Al1 B1 P2 (P-4m2, tetragonal) was studied in DFT-PBE (remark: doubtful: the cell and its end members may not have kept one structure), where its energy of mixing from BP and AlP in the F-43m structure equals 265.1 meV/atom.
Within DFT-PBE, Al3 B1 P4 (P-43m, cubic) is found to have an energy of mixing from BP and AlP in the F-43m structure of 164.6 meV/atom.